Mg3TeO6 (R-3), interstitial Mg | r²SCAN with HSE06 band edges (remark: further charges may be stable) | emission FWHM at 300 K for hole capture in charge state +1: 0.81 eV
Ba2CaTe3 (P-3m1), interstitial Te | r²SCAN+rVV10 with HSE06 band edges | emission FWHM at 300 K for electron capture in charge state +1: 0.29 eV
calcium pyrotantalate (Ca₂Ta₂O₇) (C2/m), La_{Ca} defect | r²SCAN with HSE06 band edges | emission FWHM at 300 K for hole capture in charge state 0: 0.71 eV
DyOF (R-3m), S on F's site | r²SCAN with HSE06 band edges (remark: further charges may be stable) | emission FWHM at 300 K for electron capture in charge state 0: 0.66 eV
CaAl2Si2-type As₂BaMg₂, Cr_{Mg} defect | r²SCAN+rVV10 with HSE06 band edges | emission FWHM at 300 K for hole capture in charge state -1: 0.28 eV
X1 phase yttrium orthosilicate, Cl_{O} defect, site multiplicity 4, Wyckoff letter e, coordinates 0.11 0.12 0.94 | r²SCAN with HSE06 band edges (remark: further charges may be stable) | emission FWHM at 300 K for hole capture in charge state 0: 0.66 eV
Ba₂Ga₆O₁₁ (Pnnm), V_{Ba} defect, 4g (0.03, 0.15, 0) | r²SCAN with HSE06 band edges (remark: further charges may be stable) | emission FWHM at 300 K for electron capture in charge state -1: 0.67 eV
CuO₈W₂Y (P-1), F_{O} defect, on the 2i (0.49, 0.27, 0.07) site | r²SCAN with HSE06 band edges | emission FWHM at 300 K for hole capture in charge state 0: 0.55 eV
In₂O₇Ti₂ (C2/m), Tiᵢ defect | r²SCAN with HSE06 band edges | emission FWHM at 300 K for hole capture in charge state +3: 0.69 eV
CaAl2O4 (P21/c), N on O's site, site 4e at 0.21 0.07 0.04 | r²SCAN with HSE06 band edges | emission FWHM at 300 K for electron capture in charge state 0: 0.75 eV
BO₃SbSr₃ (P6₃/mmc), Tb_{Sr} defect, 2b site (0, 0, 0.25) | r²SCAN with HSE06 band edges (remark: further charges may be stable) | emission FWHM at 300 K for hole capture in charge state 0: 0.38 eV
RbCdCl3 (Pnma), interstitial Cd | r²SCAN+rVV10 with HSE06 band edges (remark: further charges may be stable) | emission FWHM at 300 K for hole capture in charge state 0: 0.58 eV
GeS₄Si (I-4), V_{S} defect | r²SCAN with HSE06 band edges | emission FWHM at 300 K for electron capture in charge state +2: 0.45 eV
Mg₃Se₄Zn (P-43m), V_{Mg} defect | r²SCAN+rVV10 with HSE06 band edges (remark: further charges may be stable) | emission FWHM at 300 K for electron capture in charge state -1: 0.41 eV
As₂BK₃ (C2/c), Be_{B} defect | r²SCAN+rVV10 with HSE06 band edges (remark: further charges may be stable) | emission FWHM at 300 K for electron capture in charge state 0: 0.29 eV
yttrium fluoride (YF₃) (P6₃/m), Fᵢ defect | r²SCAN with HSE06 band edges | emission FWHM at 300 K for electron capture in charge state 0: 0.90 eV